Calculated properties

We ran r2SCAN on platinum dissolved at low concentration in SrPdIn4 intermetallic (space group Cmcm) (remark: it replaces Pd) and found that its solution energy referenced to the solute chemical potential at saturation is 0.01 eV and its solute relaxation volume is -0.5 Å³ per solute atom.

When a dilute Te solute in tetragonal Fe2B (space group I4/mcm) is calculated with r2SCAN (remark: it replaces Fe), the solution energy referenced to the solute chemical potential at saturation is 4.58 eV and the solute relaxation volume is 8.2 Å³ per solute atom.

We ran r2SCAN on molybdenum dissolved at low concentration in zeta-Fe2N-type tungsten hemicarbide (remark: it replaces W) and found that its solution energy referenced to the solute chemical potential at saturation is -0.22 eV and its solute relaxation volume is 0.0 Å³ per solute atom.

When a dilute Se solute in CoGa3 (space group P42/mnm) is calculated with r2SCAN (remark: it replaces Co), the solution energy referenced to the solute chemical potential at saturation is 2.18 eV and the solute relaxation volume is 11.4 Å³ per solute atom.

When aluminum dissolved at low concentration in C15 TiCo2 is calculated with r2SCAN (remark: it replaces Ti), the solution energy referenced to the solute chemical potential at saturation is 0.48 eV and the solute relaxation volume is -1.8 Å³ per solute atom.

We ran r2SCAN on tantalum dissolved at low concentration in titanium molybdenum nitride Ti5MoN6 (space group C2/m) (remark: it replaces Mo) and found that its solution energy referenced to the solute chemical potential at saturation is 0.04 eV and its solute relaxation volume is 1.8 Å³ per solute atom.

We ran r2SCAN on phosphorus dissolved at low concentration in Ti8GeSi7 (space group P-1) (remark: it replaces Ge) and found that its solution energy referenced to the solute chemical potential at saturation is 0.41 eV and its solute relaxation volume is -4.6 Å³ per solute atom.

We ran r2SCAN on a dilute Al solute in TaRu3 (space group P-6m2) (remark: it replaces Ta) and found that its solution energy referenced to the solute chemical potential at saturation is 0.20 eV and its solute relaxation volume is -3.8 Å³ per solute atom.

When a dilute Cu solute in rock-salt VN (space group Fm-3m) is calculated with r2SCAN (remark: it replaces V), the solution energy referenced to the solute chemical potential at saturation is 2.17 eV and the solute relaxation volume is -0.4 Å³ per solute atom.

We ran r2SCAN on copper dissolved at low concentration in epsilon-Ag3Sn (space group Pmmn) (remark: it replaces Ag) and found that its solution energy referenced to the solute chemical potential at saturation is 0.34 eV and its solute relaxation volume is -5.8 Å³ per solute atom.

We ran r2SCAN on a dilute Ga solute in ZrCuGe2 (space group P4/nmm) (remark: it replaces Cu) and found that its solution energy referenced to the solute chemical potential at saturation is -0.12 eV and its solute relaxation volume is 2.2 Å³ per solute atom.